Simulation summary

r²SCAN run on Al2CuO4 spinel, (110) facet, outermost layer O, subsurface Al finished: electron work function = 6.2 eV
GGA-PBEsol run on MgNb2S4 (magnesium niobium sulfide) (Pnnm), (001) facet, film 6.7 angstroms in thickness finished: electron work function = 4.1 eV
r²SCAN run on intermetallic Mn2RhIr (Cmmm), (201) facet finished: electron work function = 4.7 eV
r²SCAN run on NiAs-type SnIr, (10-11) facet, outermost layer Sn, subsurface Ir finished: electron work function = 4.4 eV
r²SCAN run on intermetallic Ba3Ag3Au2 (Cmcm), (010) facet finished: electron work function = 2.5 eV
r²SCAN run on Hf2O (hafnium oxide) (Pnnm), (111) facet finished: electron work function = 3.8 eV
r²SCAN run on La2NiRh2 (Cmce), (001) surface, ending in half a plane of La over 2 Rh finished: electron work function = 3.0 eV
r²SCAN run on intermetallic LaLu3Pd2 (P4/mmm), (110) facet finished: electron work function = 3.2 eV
HSE run on intermetallic La3Ag3In (P-1), (010) facet, film 11.2 angstroms in thickness finished: electron work function = 2.8 eV
r²SCAN run on intermetallic Mg3Cu2 (P42/mnm), (212) facet finished: electron work function = 3.9 eV
HSE run on ZrNbO4 (zirconium niobium oxide) (C2/m), (001) facet, film 12.8 angstroms in thickness (remark: doubtful: a missing or small moment may come from starting with too little spin, or none) finished: electron work function = 2.2 eV
r²SCAN run on GaTi8N4 (I4/m), (001) surface, ending in GaTi8N4 over GaTi8N4 finished: electron work function = 3.3 eV
r²SCAN run on intermetallic SrMgPt2Sn (I-4m2), (100) facet, film 8.7 angstroms in thickness finished: electron work function = 3.6 eV
HISS+SOC run on intermetallic BaPt4Al4, thin film exposing the (101) face, thickness: approx. 8 Å, indexing: ordered cell finished: electron work function = 4.3 eV
r²SCAN run on intermetallic Fe3Ir (Fm-3m), (110) facet finished: electron work function = 4.9 eV
r²SCAN run on Ir3Cu (Pm-3m), (221) surface finished: electron work function = 5.2 eV